Formula; Symmetry; Case; Theory; Remark; Result
HfTi2Ge; Cmcm; -; DFT (r2SCAN); -; "Hf 5d partial density of states at the Fermi level per eV per Hf atom 0.69; Ti 3d partial density of states at the Fermi level per eV per Ti atom 0.86; Ge 4s partial density of states at the Fermi level per eV per Ge atom 0.007; Ge 4p partial density of states at the Fermi level per eV per Ge atom 0.12"
Sn4O(PO4)2; P-1; -; DFT (r2SCAN); -; calculated lowest direct bandgap including spin-orbit interaction 2.58 eV
Ti3Cu2Ga4; C2/m; -; DFT (r2SCAN); -; "shear modulus 86.4 GPa; Young modulus 213 GPa; Poisson's ratio 0.23; crystal density 6.92 g cm⁻³; bulk modulus 133 GPa; universal elastic anisotropy index 0.06"
Ca2IrN2; I4/mmm; -; r2SCAN+DMFT at 600 K; -; relative DMFT spectral weight of the magnetic ions at the poorer gap edge (taken as 0 for no gap or a gap set by a wide band) 0.00 %
IrNiAg3Ru2; Cm; -; SevenNet-l3i5 (machine-learned potential); -; enthalpy of formation 0.5 eV per atom
Cd4TeSeS2; I-42m; praseodymium on the cadmium site; r2SCAN+rVV10 with HSE06 band edges; 4f levels left out; "(+/0) donor level above the valence band 1.57 eV; (+/0) donor level below the conduction band 0.02 eV"
EuZn2Si2; I4/mmm; -; DFT (r2SCAN); -; "3p-projected electron count per Si site in the occupied bands 3.4; silicon 3p band centre (filled states only, Fermi level at zero) -3.80 eV"
Hg8In; C2/m; (11-3)-oriented surface; r2SCAN+rVV10; -; E_surf 0.5 J/m2
Ti2Pd3Ag; P4mm; cadmium on the silver site, on 1 of 4 sublattice sites; DFT (r2SCAN); -; density of states N(E) averaged over approximately E_F ± 0.4 eV 0.491 states/eV per atom
C6H10O; P212121; -; r2SCAN+rVV10; -; "electric field gradient V_zz at O -18.2 ×10²¹ V/m²; EFG asymmetry (O) 0.31; O quadrupolar coupling constant C_Q (absolute value) 11.3 MHz; highest nuclear quadrupole resonance frequency of oxygen 3.32 MHz"
Bi2CuIrO6; P2_1/c; -; DFT (r2SCAN); -; net magnetic moment μ 0.0 μB per atom
Ba2CeThN4; P2/m; -; DFT (r2SCAN); -; D(E_F) with spin-orbit interaction 0.006 per eV per atom
AcCl3; P63/m; Sr on Ac's site; DD-RSH-CAM; further charges may be stable; "(+/−) transition level above the valence band 1.62 eV; (+/−) transition level below the conduction band 6.33 eV"
RbGaTe2; I-42d; (110)-oriented surface; HSE06, as a correction to r2SCAN+rVV10; -; "E_vac − E_VBM (HSE06) 4.92 eV; depth of the HSE06 conduction band edge below the vacuum level at the most stable surface 2.81 eV"
Ru5Si3; Pbam; T/K = 300; DFT (r2SCAN); "metallic, and in good metals electrons carry most of the heat; the lattice part leaves out scattering by electrons, so may be too high"; "carrier thermal conductivity at 300 K according to the Wiedemann–Franz law 9.7 W m⁻¹ K⁻¹; lattice component of thermal conductivity (κ_l) 3.7 W m⁻¹ K⁻¹; isotopically pure κ_ph 3.8 W m⁻¹ K⁻¹; κ_L at 100 nm grain size 2.7 W m⁻¹ K⁻¹; lattice thermal diffusivity α_L 1.3 mm²/s; isochoric heat capacity per unit volume 2.89 MJ/(m³ K); anharmonic linewidth/frequency (heat-capacity-weighted, %) 3.0"
Sr2AuGe; P4/mmm; -; DFT (r2SCAN); -; enthalpy of formation -0.7 eV per atom